Crystal  Symmetry  Functional  Result
Cu4TiS4  I-42m  DFT (r2SCAN)  shear modulus μ 39.7 GPa; Young's modulus 103 GPa; ν 0.29; density ρ 4.62 g cm⁻³; bulk modulus 83.5 GPa; universal anisotropy index A^U 0.18
Sr₃Mn₂ZrO₉  P-3m1  r2SCAN+U  energy above the convex hull 13 meV atom⁻¹; density ρ 5.64 g cm⁻³